DFT results

Crystal  Space group  Theory  Remark  Result
Ba(AsF6)2  Pm-3m  r²SCAN  has imaginary modes  phonon ω_min (imaginary modes negative) -82 1/cm; phonon cutoff frequency 773 1/cm
CaFeNbO₆Sr  F-43m  r²SCAN+U  has imaginary modes  phonon ω_min (imaginary modes negative) -187 1/cm; phonon cutoff frequency 868 1/cm
Cr₂K₃NaO₈  P-3m1  r²SCAN  has imaginary modes  phonon ω_min (imaginary modes negative) -35 1/cm; phonon cutoff frequency 1030 1/cm; frequency of the highest longitudinal optical (LO) mode at the Γ point 1030 1/cm
BaF₆Os  R-3  r²SCAN  has imaginary modes  phonon ω_min (imaginary modes negative) -401 1/cm; phonon cutoff frequency 627 1/cm
Nb₅O₉Sr₂  P4/mmm  r²SCAN  has imaginary modes  phonon ω_min (imaginary modes negative) -32 1/cm
calcium yttrium aluminate  I4mm  r²SCAN  has imaginary modes  phonon ω_min (imaginary modes negative) -97 1/cm; phonon cutoff frequency 873 1/cm; frequency of the highest longitudinal optical (LO) mode at the Γ point 867 1/cm
Ni₂SnV  C2/m  r²SCAN  has imaginary modes  phonon ω_min (imaginary modes negative) -23 1/cm; phonon cutoff frequency 255 1/cm
AgF₆MgSr  P4₂nm  r²SCAN  has imaginary modes  phonon ω_min (imaginary modes negative) -105 1/cm; phonon cutoff frequency 521 1/cm; frequency of the highest longitudinal optical (LO) mode at the Γ point 516 1/cm
Rb2Pb(SeO4)2  R-3m  r²SCAN  has imaginary modes  phonon ω_min (imaginary modes negative) -29 1/cm; phonon cutoff frequency 928 1/cm; frequency of the highest longitudinal optical (LO) mode at the Γ point 928 1/cm
BiCa₂MnO₆  C2/m  r²SCAN+U  has imaginary modes  phonon ω_min (imaginary modes negative) -130 1/cm; phonon cutoff frequency 696 1/cm; frequency of the highest longitudinal optical (LO) mode at the Γ point 684 1/cm
potassium manganate(VII)  Pnma  r²SCAN  has imaginary modes  phonon ω_min (imaginary modes negative) -22 1/cm; phonon cutoff frequency 1033 1/cm; frequency of the highest longitudinal optical (LO) mode at the Γ point 1033 1/cm
Cl₆Cs₂KSm  Fm-3m  r²SCAN+rVV10  has imaginary modes  phonon ω_min (imaginary modes negative) -47 1/cm; phonon cutoff frequency 305 1/cm; frequency of the highest longitudinal optical (LO) mode at the Γ point 299 1/cm
AlF₆FrMn  Imma  r²SCAN+U  has imaginary modes  phonon ω_min (imaginary modes negative) -22 1/cm; phonon cutoff frequency 687 1/cm; frequency of the highest longitudinal optical (LO) mode at the Γ point 675 1/cm
β-ammonium lithium sulfate  Pna2₁  r²SCAN  has imaginary modes  phonon ω_min (imaginary modes negative) -62 1/cm; phonon cutoff frequency 3472 1/cm; frequency of the highest longitudinal optical (LO) mode at the Γ point 3472 1/cm
FHNaO₄PSn  Pnma  r²SCAN+rVV10  has imaginary modes  phonon ω_min (imaginary modes negative) -30 1/cm; phonon cutoff frequency 3445 1/cm
BaFe₄O₇Y  C2  r²SCAN+U  has imaginary modes  phonon ω_min (imaginary modes negative) -171 1/cm; phonon cutoff frequency 657 1/cm; frequency of the highest longitudinal optical (LO) mode at the Γ point 642 1/cm
GeInO₃  C2/c  r²SCAN  has imaginary modes  phonon ω_min (imaginary modes negative) -34 1/cm; phonon cutoff frequency 874 1/cm; frequency of the highest longitudinal optical (LO) mode at the Γ point 858 1/cm
As₂BaFeO₈  C2  r²SCAN+U  has imaginary modes  phonon ω_min (imaginary modes negative) -37 1/cm; phonon cutoff frequency 900 1/cm; frequency of the highest longitudinal optical (LO) mode at the Γ point 892 1/cm
Br₁₂RhTb₇  R-3  r²SCAN+rVV10  has imaginary modes  phonon ω_min (imaginary modes negative) -33 1/cm
CaF₈O₂V₂  C2/m  r²SCAN+rVV10  has imaginary modes  phonon ω_min (imaginary modes negative) -48 1/cm; phonon cutoff frequency 1146 1/cm; frequency of the highest longitudinal optical (LO) mode at the Γ point 1146 1/cm
H₇LiMg₂Ru  P6₃/mmc  r²SCAN  has imaginary modes  phonon ω_min (imaginary modes negative) -102 1/cm; phonon cutoff frequency 1973 1/cm
CuVF6  I4/mmm  r²SCAN  has imaginary modes  phonon ω_min (imaginary modes negative) -77 1/cm